Calculated properties

Within BLYP, Sr6Bi3I2Br in C2/m is found to have a unit-cell volume of 1054 Å³, a number of formula units Z of 2 and a volume per atom of 43.90 Å³.
NdNi4Cu in Cmmm, #65 was studied in PBEsol, where its unit-cell volume (12 atoms) equals 161.7 Å³ and its volume per atom equals 13.48 Å³.